Simulation summary

PET-OMat-S (machine-learned potential) gives As$_{7}$NSi$_{4}$ (space group R3, rhombohedral) a unit-cell volume (hexagonal axes) of 633.0 Å³, a number of atoms in the cell of 36 and a volume per atom of 17.58 Å³.